DFT (PBE) gives a (001)-oriented Al₄GeO₈ surface (C2/m) (t_film = 22.7 Å) (remark: doubtful: it includes the strain energy of another functional's geometry) a surface energy of 1.41 J m⁻².

PET-MAD-S 1.6 (machine-learned potential) gives a (11-20)-oriented GaBP₂ surface (P3m1) (t_film = 7.0 Å) a surface energy of 0.70 J m⁻².

DFT (PBEsol) gives the (010) surface of Ca2Si2As3Br3 (Cm) (4.1 Å film) a surface energy of 0.27 J m⁻².

DFT (PBE) predicts that a (221)-oriented LaIr₃ surface (Pm-3m) has a surface energy of 0.50 J m⁻².

DFT (PBEsol) gives a (010)-oriented HfTaNbC₃ surface (Imm2) (t_film = 4.5 Å) a surface energy of 2.03 J m⁻².

rigid-ion Morse (force field) predicts that a (100)-oriented magnesium metasilicate surface (C2/m) (t_film = 18.5 Å) has a surface energy of 0.89 J m⁻².

DFT (r2SCAN) predicts that the (010) surface of NdPaN2Se (Pnnm) has a surface energy of 0.94 J m⁻².

DFT (PBE) predicts that the (11-20) surface of InScSe3 (P63/mmc) (4.3 Å film) (remark: doubtful: it includes the strain energy of another functional's geometry) has a surface energy of 0.16 J m⁻².

MACE-MPA-0 (machine-learned potential) predicts that a (10-10)-oriented ScAuGe surface (P6₃mc) (t_film = 7.5 Å) has a surface energy of 1.24 J m⁻².

r2SCAN+rVV10 predicts that the (11-20) surface of SrAlSiH (P3m1) has a surface energy of 1.13 J m⁻².

DFT (PBE) predicts that a (11-20)-oriented ordered Zn₀.₅Hg₀.₅S₀.₅Te₀.₅ surface (P3m1) (t_film = 8.6 Å) has a surface energy of 0.14 J m⁻².

DFT (r2SCAN) predicts that the (110) surface of Mg2Au (Pnma) has a surface energy of 0.99 J m⁻².

DFT (PBEsol) gives a (11-20)-oriented Co₂Pd surface (P-3m1) (t_film = 6.4 Å) (remark: doubtful: it includes the strain energy of another functional's geometry) a surface energy of 2.24 J m⁻².

r2SCAN+rVV10 predicts that a (10-1)-oriented La₂C₂Te surface (C2/m) has a surface energy of 0.74 J m⁻².

revTPSS gives a (100)-oriented silica surface (P2₁) (t_film = 8.7 Å) (remark: doubtful: it includes the strain energy of another functional's geometry) a surface energy of 1.10 J m⁻². As measured, SiO2 (amorphous) has a mean surface energy of 0.26 J/m² (siloxane (Si-O-Si) surface).

DFT (LDA) predicts that a (110)-oriented zincblende cadmium oxide surface (t_film = 10.6 Å) has a surface energy of 0.98 J m⁻². In experiments on CdO (Fm-3m), the mean surface energy is 0.5 J/m² (rough surface enthalpy from heat of dissolution of powder, heat of solution calorimetry).

SevenNet-l3i5 (machine-learned potential) predicts that the (11-20) surface of CoMnN2 (R3m) (4.5 Å film) has a surface energy of 1.09 J m⁻².

rev-vdW-DF2 predicts that a (0001)-oriented α-platinum dioxide surface (P-3m1) has a surface energy of 0.19 J m⁻².

PET-OMat-S (machine-learned potential) gives a (001)-oriented TiMo₂Si₆ surface (C222) (t_film = 19.5 Å) a surface energy of 1.81 J m⁻².

r2SCAN+rVV10 predicts that the (0001) surface of Na4TeI2 (R-3m) has a surface energy of 0.10 J m⁻².

DFT (PBE) gives a (11-20)-oriented ordered Mg₀.₅Zn₀.₅Te surface (P3m1) (t_film = 4.5 Å) a surface energy of 0.20 J m⁻².

r2SCAN+rVV10 predicts that a (0001)-oriented SrCu₂Si surface (P6₃/mmc) (terminated at a different atomic plane) has a surface energy of 1.09 J m⁻².

DFT (PBEsol) predicts that the (11-20) surface of Ti2Co2NiSi4 (P3m1) (7.5 Å film) has a surface energy of 2.00 J m⁻².

vdW-DF-cx gives a (100)-oriented CaGa surface (Cmcm) (t_film = 5.9 Å) (remark: doubtful: it includes the strain energy of another functional's geometry) a surface energy of 0.97 J m⁻².